## SeSn₃Te₂ (space group P3̄m1)
SevenNet-0 (machine-learned potential) results
unit cell volume: 186.8 Å³
number of formula units Z: 1
volume per atom: 31.13 Å³

## ordered In₀.₆₂₅Ga₀.₃₇₅As (space group Pm)
SevenNet-l3i5 (machine-learned potential) results
unit cell volume: 439.2 Å³
number of atoms in the cell: 16

## CoHf₂NiSi₄ (space group Pm)
SevenNet-l3i5 (machine-learned potential) results
unit cell volume (Z = 1): 114.2 Å³

## Au₂MoTi₅ (space group P4̄m2)
r2SCAN+rVV10 results
unit cell volume (8 atoms): 128.7 Å³